First-principles data

## (010) PdSeI2 surface [#2], 12.8 Å thick layer
r2SCAN results
remark: doubtful: it includes the strain energy of another functional's geometry
surface energy: 0.41 J/m2

## YCoB4 [#139]
r2SCAN results
bulk modulus: 203 GPa

## W2O3(PO4)2 [#62], electron trapped by its own lattice distortion
r2SCAN results
trapping energy: 0.49 eV
level below conduction band: 1.14 eV
distortion energy: 0.65 eV
hopping barrier: 0.18 eV

## amorphous Si4O5N2, Te on Si's site, mean over sites
HSE06 results
remark: this method failed its lab check in oxides; a learned potential made the glass; HSE06 spreads holes too much in silica; often metastable
transition level above valence band (+2/+1): -0.26 eV
transition level below conduction band (+2/+1): 5.72 eV

## Mo3Rh [#194]
PET-OMat-S (machine-learned potential) results
lowest optical phonon at the zone centre (negative if imaginary): 14.36 cm⁻¹

## lanthanum hafnate [#36], valence-band holes
r2SCAN + spin-orbit coupling results
remark: The holes are so heavy that they may hop rather than move in bands, which the calculation assumes
Seebeck coefficient at 300 K (doping 1e+18 per cm³): 711 μV/K
Seebeck coefficient at 300 K (doping 1e+19 per cm³): 513 μV/K
Seebeck coefficient at 300 K (doping 1e+20 per cm³): 317 μV/K
Seebeck coefficient at 300 K (doping 1e+21 per cm³): 144 μV/K

## Y5InAl2 [#140]
r2SCAN results
magnetisation: 0.070 T
spin polarisation at Fermi level: 14 %

## RuGa3 [#136]
r2SCAN results
bulk modulus: 123 GPa

## ZnBeSe2 [#156]
r2SCAN results
field gradient Vzz (Zn): -0.30 ×10²¹ V/m²
field gradient's asymmetry (Zn): 0.00
quadrupole coupling size (Zn): 0.879 MHz
highest NQR line (Zn): 0.264 MHz
field gradient Vzz (Be): -0.055 ×10²¹ V/m²
field gradient's asymmetry (Be): 0.00

## Ca2BiPtO6 [#14]
r2SCAN results
volume: 13.0 Å³/atom

## Ba2Pt6GaSn [C2/m]
r2SCAN results
electrons per atom (filled shells, Ga 4p): 2.4
band centre from the Fermi level (filled shells, Ga 4p): -3.31 eV
electrons per atom (filled shells, Sn 5s): 1.4
band centre from the Fermi level (filled shells, Sn 5s): -8.22 eV
electrons per atom (filled shells, Sn 5p): 2.9
band centre from the Fermi level (filled shells, Sn 5p): -3.55 eV

## Sr3Pt3Zn8 [Immm]
r2SCAN results
interband ε2 (0.5 eV): 69
interband ε2 (0.75 eV): 47
interband ε2 (1 eV): 27
interband ε2 (1.25 eV): 20
interband ε2 (1.5 eV): 16
interband ε2 (2 eV): 13

## Hf2Ti2Fe3Ir [P4mm], 2 + 2 superlattice
PET-OMat-S (machine-learned potential) results
energy of formation: -0.49 eV/atom

## dithorium oxide phosphate [#64], valence-band holes
r2SCAN + spin-orbit coupling results
Seebeck coefficient at 600 K (doping 1e+18 per cm³): 732 μV/K
Seebeck coefficient at 600 K (doping 1e+19 per cm³): 534 μV/K
Seebeck coefficient at 600 K (doping 1e+20 per cm³): 337 μV/K
Seebeck coefficient at 600 K (doping 1e+21 per cm³): 155 μV/K

## Ti3Ir2CoAl3 [#189]
SevenNet-l3i5 (machine-learned potential) results
bulk modulus: 202 GPa

## tetragonal barium titanate, O monovacancy (VO), at (0.5, 0.5, 0.04) on the 1b Wyckoff position
HSE06 results
remark: further charges may be stable; By its imaginary polar vibration the perfect crystal would distort at 0 K, and these numbers are for the undistorted form
zero phonon line (hole capture at charge +1): 3.07 eV
relaxation energy (hole capture at charge +1): 0.83 eV
mean phonon energy (hole capture at charge +1): 80 meV
lower bound on the Huang Rhys factor (hole capture at charge +1): 10.4
classical barrier to nonradiative capture (hole capture at charge +1): 1.51 eV
emission peak if radiative (hole capture at charge +1): 2.24 eV

## YTi4Rh5 [#123]
r2SCAN results
reflectance (450 nm): 48 %
reflectance (550 nm): 44 %
reflectance (633 nm): 47 %
reflectance (650 nm): 48 %

## FeGa2S4 [P-3m1]
r2SCAN+rVV10 results
exfoliation energy: 16.6 meV/Å²

## ScGeIF5 [#8]
HSE06 results
calculated least direct gap: 3.18 eV
calculated band gap with spin-orbit coupling: 2.89 eV

## hafnium germanate [#113], Sb substituting for Ge (SbGe), 1 in every 4 substituted
r2SCAN+D3(BJ)-ATM results
substitution energy: 2.05 eV

## indium (101)/single-layer gallium selenide junction
r2SCAN+rVV10 results
unrelaxed work of separation: 0.321 J/m²
spacing: 3.36 Å
work function of the contact: 3.91 eV
change of vacuum level on adding the sheet: 0.0310 eV

## Pu(NO2)3 [R3m]
r2SCAN shifted to the HSE06 gap results
refractive index at 589 nm (across c): 1.90
refractive index at 589 nm (along c): 1.79

## neodymium tetraboride [#127]
r2SCAN results
rms displacement at 298 K (Nd, c): 0.060 Å
rms displacement at 298 K (Nd, perpendicular to c): 0.055 Å
rms displacement at 298 K (B, c): 0.063 Å
rms displacement at 298 K (B, perpendicular to c): 0.060 Å

## LaNi4Ga6 [#187]
r2SCAN results
interband ε2 (3 eV): 13
interband ε2 (5 eV): 11

## AuInCr4S8 [#216]
r2SCAN results
mean on site force constant (Au): 47 N/m
mean on site force constant (In): 158 N/m
mean on site force constant (Cr): 191 N/m
mean on site force constant (S): 155 N/m

## TlVN2 [Fd-3m]
PBEsol results
shear modulus (Hill average): 23.04 GPa
Young's modulus (Hill average): 64.87 GPa
elastic constant C11: 134.9 GPa
elastic constant C12: 108.5 GPa
elastic constant C44: 33.40 GPa

## Mo3MnB3 [#63]
r2SCAN results
log moment slope with log volume: 3.01
hydrostatic bulk modulus: 283 GPa

## Ba3CaSe4 [#65]
r2SCAN+rVV10 results
electron mass (along b): 0.38 m_e
electron mass (along c): 0.50 m_e
electron mass (along a): 0.51 m_e

## BaLa2NbN4 [Cmcm]
r2SCAN results
states at the Fermi level: 0.37 per eV per atom

## Rh4Sn3P [Pm]
r2SCAN results
unscreened plasma energy of free electrons: 3.91 eV
least unscreened plasma energy over polarisations: 2.21 eV
lowest plasmon: 17.56 eV
sunlight absorbed by an opaque piece: 48 %
daylight through a 10 nm film: 26 %
width of hyperbolic range: 0.00 eV

## Rb3Y3HfSe8 [#166]
r2SCAN+rVV10 results
mean Bader charge (Rb): 0.80 e
mean Bader charge (Y): 1.97 e
mean Bader charge (Hf): 2.15 e
mean Bader charge (Se): -1.31 e

## SbAsTeSe2 [R3m], Te on Se's site, site 3a at 0 0 0.39, in the growth that favours it most
r2SCAN+rVV10 with HSE06 band edges results
formation energy with Fermi level in mid gap: 0.04 eV